Simulation summary

compound  space group  case  functional  Seebeck coefficient α at 600 K for 10¹⁹ cm⁻³ electron doping with relaxation time τ ∝ 1/DOS [μV/K]  Seebeck coefficient α at n$_h$ = 10¹⁹ cm⁻³ and T = 600 K with relaxation time τ ∝ 1/DOS [μV/K]
Hg2CdTe3  Cc  temperature: 600, bands: hse06, doping: 19  Boltzmann transport with scattering in proportion to the density of states (r2SCAN's bands fitted to HSE06's, with spin-orbit coupling)  -5  -218